With r²SCAN+rVV10, we obtain for La4BiSb2Te in P2/m a unit cell volume of 279.2 Å³ and a number of atoms in the cell of 8.
With DFT (r2SCAN), we obtain for palladium aluminum silicide (Pd5AlSi) in No. 123 a unit cell volume (Z = 1) of 103.7 Å³.
Calculations on spinel CuS4V2 with r²SCAN+D4 yield a unit cell volume of 947.0 Å³, a number of atoms in the cell of 56 and a volume per atom of 16.91 Å³.
Calculations on calcium yttrium silicide (CaY3Si8) in No. 115 with DFT (r2SCAN) yield a unit cell volume of 235.9 Å³ and a number of formula units Z of 1.
Calculations on iron aluminum carbide (Fe8Al4C) in No. 25 with DFT (r2SCAN) yield a unit cell volume (Z = 1) of 156.0 Å³.
Calculations on TiZr2Al in R-3m with DFT (PBE) yield a unit cell volume (hexagonal axes) of 239.0 Å³ and a number of atoms in the cell of 12.
With DFT (PBE), we obtain for zirconium titanium nitride (ZrTiN2) in No. 123 a unit cell volume of 44.09 Å³ and a number of formula units Z of 1.
With optB88-vdW, we obtain for hafnium molybdenum nitride (HfMoN2) in No. 187 a unit cell volume of 50.82 Å³ and a number of atoms in the cell of 4.